Computed values

EAM (force field) gives cubic CoCuAl (space group F-43m, cubic) a volume of the unit cell of 184.1 Å³ and a number of formula units Z of 4. LDA predicts that orthorhombic Ca2Pd3Pt3Al4 (space group Cmmm, orthorhombic) has a volume of the unit cell of 409.1 Å³ and a number of atoms in the cell of 24.